Calculated properties

Formula; Space group; Case; Method; Remark; H₂O dissociation barrier starting from the gas-phase molecule at the r2SCAN level [eV]
Zr₂Ti₂C₃; No. 166; (0001) surface; the study of a molecule's splitting in DFT (r2SCAN, on a path from the gas that only a learned potential relaxed); on (0001); 0.00